Task: estimate the hybrid DFT (HSE06) result for the point defect Y<sub>Al</sub> in glassy Al<sub>2</sub>SiO<sub>5</sub> (arithmetic mean over sites) (remark: this method missed its lab check; a learned potential made the glass; HSE06 spreads holes too much in silica).
Answer: E<sub>vert</sub>(+1→0) referenced to the valence band maximum 2.66 eV and vertical charge transition level below the CBM, charge +1 to 0 3.07 eV

Q: What does hybrid DFT (HSE06) give for Tl on Ga's site in amorphous InGaZnO4 (mean over sites) (remark: this method missed its lab check; a learned potential made the glass; often inside a band)?
A: The E<sub>vert</sub>(-1→-2) referenced to the valence band maximum is 3.39 eV and the vertical charge transition level below the CBM, charge -1 to -2 is -0.66 eV.

Q: What does hybrid DFT (HSE06) give for the point defect C<sub>O</sub> in glassy Ta<sub>2</sub>O<sub>5</sub> (arithmetic mean over sites) (remark: this method missed its lab check; a learned potential made the glass)?
A: The E<sub>vert</sub>(-1→0) referenced to the valence band maximum is 1.69 eV, the vertical charge transition level below the CBM, charge -1 to 0 is 3.20 eV, the E<sub>vert</sub>(-1→-2) referenced to the valence band maximum is 4.16 eV, the vertical charge transition level below the CBM, charge -1 to -2 is 0.73 eV, the E<sub>vert</sub>(-2→-1) referenced to the valence band maximum is 2.05 eV and the vertical charge transition level below the CBM, charge -2 to -1 is 2.83 eV.

Task: estimate the hybrid DFT (HSE06) result for Be on Al's site in amorphous HfAl2O5 (mean over sites) (remark: this method missed its lab check; a learned potential made the glass).
Answer: E<sub>vert</sub>(0→-1) referenced to the valence band maximum 2.88 eV and vertical charge transition level below the CBM, charge 0 to -1 2.85 eV

Task: estimate the hybrid DFT (HSE06) result for the point defect Fe<sub>In</sub> in glassy In<sub>2</sub>O<sub>3</sub> (arithmetic mean over sites) (remark: this method missed its lab check; a learned potential made the glass; often inside a band).
Answer: E<sub>vert</sub>(0→+1) referenced to the valence band maximum 0.03 eV and vertical charge transition level below the CBM, charge 0 to +1 2.12 eV

Q: What does hybrid DFT (HSE06) give for the point defect P<sub>Sc</sub> in glassy Sc<sub>2</sub>O<sub>3</sub> (arithmetic mean over sites) (remark: this method missed its lab check; a learned potential made the glass)?
A: The E<sub>vert</sub>(-1→0) referenced to the valence band maximum is 2.17 eV and the vertical charge transition level below the CBM, charge -1 to 0 is 3.29 eV.

Task: estimate the hybrid DFT (HSE06) result for interstitial Au in amorphous HfO2 (mean over sites) (remark: this method missed its lab check; a learned potential made the glass).
Answer: E<sub>vert</sub>(0→-1) referenced to the valence band maximum 4.15 eV, vertical charge transition level below the CBM, charge 0 to -1 1.50 eV, E<sub>vert</sub>(-1→0) referenced to the valence band maximum 1.87 eV and vertical charge transition level below the CBM, charge -1 to 0 3.79 eV

Q: What does hybrid DFT (HSE06) give for the point defect As<sub>N</sub> in glassy Si<sub>3</sub>N<sub>4</sub> (arithmetic mean over sites) (remark: this method missed its lab check in oxides; a learned potential made the glass)?
A: The E<sub>vert</sub>(+1→0) referenced to the valence band maximum is 1.58 eV and the vertical charge transition level below the CBM, charge +1 to 0 is 2.63 eV.

Q: What does hybrid DFT (HSE06) give for the point defect Sr<sub>La</sub> in glassy La<sub>2</sub>O<sub>3</sub> (arithmetic mean over sites) (remark: this method missed its lab check; a learned potential made the glass)?
A: The E<sub>vert</sub>(0→-1) referenced to the valence band maximum is 2.46 eV and the vertical charge transition level below the CBM, charge 0 to -1 is 2.31 eV.

Task: estimate the hybrid DFT (HSE06) result for the point defect Br<sub>O</sub> in glassy Si<sub>4</sub>N<sub>2</sub>O<sub>5</sub> (arithmetic mean over sites) (remark: this method missed its lab check in oxides; a learned potential made the glass; HSE06 spreads holes too much in silica; only 1 of 6 sites gave a value).
Answer: E<sub>vert</sub>(+1→0) referenced to the valence band maximum 4.86 eV and vertical charge transition level below the CBM, charge +1 to 0 0.20 eV

Task: estimate the hybrid DFT (HSE06) result for the point defect Zr<sub>W</sub> in glassy WO<sub>3</sub> (arithmetic mean over sites) (remark: this method missed its lab check; a learned potential made the glass).
Answer: E<sub>vert</sub>(-1→-2) referenced to the valence band maximum 3.66 eV and vertical charge transition level below the CBM, charge -1 to -2 0.11 eV

Q: What does hybrid DFT (HSE06) give for the point defect Al<sub>i</sub> in glassy ZrO<sub>2</sub> (arithmetic mean over sites) (remark: this method missed its lab check; a learned potential made the glass)?
A: The E<sub>vert</sub>(+1→+2) referenced to the valence band maximum is 2.66 eV and the vertical charge transition level below the CBM, charge +1 to +2 is 2.54 eV.